| Compound | Theory | Remark | Result |
|---|---|---|---|
| titanium diboride (0001) on a Cu₂MgSiS₄(010) substrate, coincidence cell 2 | r2SCAN+rVV10 | this method failed a lab check: work of separation | work of separation 2.62 J m-2 |
| niobium arsenide (103) on a Ru₂Si(001) substrate | r2SCAN+rVV10 | - | work of separation 2.87 J m-2; d_min (film–substrate) 2.40 Å; contact potential difference Φ(NbAs) − Φ(Ru₂Si) 0.23 eV |
| hafnium disulfide (0001) on a beryllium oxide (11-20) substrate | r2SCAN+rVV10 | - | work of separation 0.314 J m-2; d_min (film–substrate) 2.91 Å; interface dipole potential step ΔV -0.182 eV |
| dimolybdenum nitride (001) on a titanium disilicide (010) (Fddd) substrate | r2SCAN+rVV10 | - | work of separation 3.04 J m-2; d_min (film–substrate) 2.07 Å; contact potential difference Φ(Mo₂N) − Φ(TiSi₂) -0.559 eV |
| dimolybdenum nitride (101) on a MgAu(110) substrate | r2SCAN+rVV10 | - | work of separation 2.87 J m-2; d_min (film–substrate) 2.61 Å; contact potential difference Φ(Mo₂N) − Φ(MgAu) -0.41 eV |
| dicobalt silicide (101) on a bismuth telluride (0001) substrate | r2SCAN+rVV10 | this method failed a lab check: work of separation | work of separation 1.71 J m-2 |
| R-3m NaTmS2(10-14) on Fm-3m CaS(100) | r2SCAN+rVV10 | - | work of separation 1.26 J m-2; d_min (film–substrate) 2.74 Å; interface dipole potential step ΔV 0.378 eV |
| F-43m TaRuSb(110) on I-42d CdGeAs2(101) | r2SCAN+rVV10 | - | work of separation 1.57 J m-2; d_min (film–substrate) 2.53 Å; interface dipole potential step ΔV -0.277 eV |
| magnesium metavanadate (10-1) on a lanthanum oxyorthosilicate (010) substrate | r2SCAN+rVV10 | - | work of separation 1.05 J m-2; d_min (film–substrate) 1.84 Å; interface dipole potential step ΔV 1.35 eV |
| trigonal praseodymium(III) oxide (01-11) on a lanthanum oxyfluoride (101) substrate | r2SCAN+rVV10 | - | work of separation 1.33 J m-2; d_min (film–substrate) 2.44 Å; interface dipole potential step ΔV -0.47 eV |
| RbLaSe₂(0001) on a CuPN₂(100) substrate | r2SCAN+rVV10 | - | work of separation 0.534 J m-2; d_min (film–substrate) 2.96 Å; interface dipole potential step ΔV -3.02 eV |
| P4/nmm Ta2Se(001) on P63mc ZnO(10-10) | r2SCAN+rVV10 | this method failed a lab check: work of separation | work of separation 0.562 J m-2 |
| Ni(001) on La2SiO5(−101) (X1 oxyorthosilicate structure) | r2SCAN+rVV10 | this method failed a lab check: a work of adhesion's change between two substrates | work of separation 1.45 J m-2; W_adh (upper limit 2 × metal surface energy) 1.45 J m-2; Young's contact angle 120 degrees |
| diiron boride (001) on a barium hexafluorosilicate (10-10) substrate | r2SCAN+rVV10 | this method failed a lab check: work of separation | work of separation 0.25 J m-2 |
| Cmcm ScSi(010) on P63/mmc Hf(0001), fit 4 | r2SCAN+rVV10 | - | work of separation 2.62 J m-2; d_min (film–substrate) 2.87 Å; contact potential difference Φ(ScSi) − Φ(Hf) -1.91 eV |
| calcium dialuminate (100) on a Ba₂ZnO₃(001) substrate | r2SCAN+rVV10 | - | work of separation 1.51 J m-2; d_min (film–substrate) 1.72 Å; interface dipole potential step ΔV 0.70 eV |
| Fm-3m Au(110) on P21/m TiS3(001) | r2SCAN+rVV10 | this method failed a lab check: work of separation | work of separation 0.726 J m-2 |
| iridium(001) bonded to yttrium orthoaluminate (001) | r2SCAN+rVV10 | this method failed a lab check: a work of adhesion's change between two substrates | work of separation 2.00 J m-2; W_adh (upper limit 2 × metal surface energy) 2.00 J m-2; Young's contact angle 116 degrees |
| TmAu(100) on a zirconium silicon sulfide (001) substrate | r2SCAN+rVV10 | - | work of separation 2.24 J m-2; d_min (film–substrate) 2.72 Å; contact potential difference Φ(TmAu) − Φ(ZrSiS) -1.25 eV |
| potassium iodide (100) on a rubidium germanium iodide (110) substrate | r2SCAN+rVV10 | - | work of separation 0.15 J m-2; d_min (film–substrate) 3.34 Å; interface dipole potential step ΔV -0.36 eV |
| platinum(100) on a Mn₃Ga(001) substrate | r2SCAN+rVV10 | - | work of separation 6.25 J m-2; d_min (film–substrate) 2.66 Å; contact potential difference Φ(Pt) − Φ(Mn₃Ga) 1.59 eV |
| manganese(II) fluoride (100) on a hexagonal boron nitride (0001) substrate | r2SCAN+rVV10 | - | work of separation 0.24 J m-2; d_min (film–substrate) 2.77 Å; interface dipole potential step ΔV 0.18 eV |
| dinickel germanide (001) on a tantalum diboride (10-12) substrate | r2SCAN+rVV10 | - | work of separation 4.69 J m-2; d_min (film–substrate) 1.99 Å; contact potential difference Φ(Ni₂Ge) − Φ(TaB₂) 0.587 eV |
| PZT 50/50 (110) [perovskite (100)] on a barium stannate (100) substrate | r2SCAN+rVV10 | - | work of separation 2.67 J m-2; d_min (film–substrate) 1.97 Å; interface dipole potential step ΔV 1.82 eV |